Computed values

compound	symmetry	theory	remark	result
MgZnO2	Pmc21	r2SCAN meta-GGA	-	volume of the conventional unit cell 94.56 Å³; number of formula units Z 2
Ga$_{2}$NbTiAs$_{2}$	P4mm	TPSS	-	volume of the conventional unit cell (6 atoms) 101.3 Å³
ZnRb$_{2}$GeTe$_{4}$	I$\bar{4}$2m	r2SCAN+rVV10	-	volume of the conventional unit cell (Z = 2) 534.6 Å³
SrPbN2	I-42d	DFT (PBEsol)	-	volume of the conventional unit cell 289.7 Å³; number of atoms in the cell 16
CdMg$_{4}$Te$_{5}$	R3m	PBE+D3(BJ)	-	volume of the conventional unit cell (hexagonal axes) 1018 Å³; number of formula units Z 3
Mn$_{7}$Pd$_{3}$	C2/m	DFT (PBEsol)	doubtful	volume of the conventional unit cell 256.1 Å³; number of atoms in the cell 20
Fe$_{2}$Mn$_{3}$Si$_{3}$	P6$_{3}$/mcm	r2SCAN meta-GGA	-	volume of the conventional unit cell (Z = 2) 194.9 Å³
calcite LuBO3	R-3c	DFT (PBE)	-	volume of the conventional unit cell (hexagonal axes) 339.9 Å³; number of formula units Z 6
KTl2TaSe4	I-42m	PET-OMAD-S (machine-learned potential)	-	volume of the conventional unit cell 484.4 Å³; number of formula units Z 2
In$_{2}$ZnIr	P6$_{3}$/mmc	r2SCAN meta-GGA	-	volume of the conventional unit cell 147.0 Å³; number of atoms in the cell 8
AlGaBAs$_{3}$	Cm	HSE06 hybrid DFT	-	volume of the conventional unit cell (12 atoms) 234.0 Å³
Li5Mg3MoO8F	P1	r2SCAN meta-GGA	-	volume of the conventional unit cell 162.4 Å³; number of formula units Z 1
Nb2FeC	P63/mmc	r2SCAN meta-GGA	-	volume of the conventional unit cell (Z = 2) 111.6 Å³; volume per atom 13.95 Å³
In2Al2SbAs3	Cm	rev-vdW-DF2	-	volume of the conventional unit cell 440.1 Å³; number of atoms in the cell 16
ReGaI$_{6}$	P$\bar{1}$	r2SCAN+rVV10	-	volume of the conventional unit cell (Z = 6) 1996 Å³
IrNi$_{2}$Sc$_{3}$	P$\bar{3}$m1	r2SCAN meta-GGA	-	volume of the conventional unit cell 192.1 Å³; number of formula units Z 2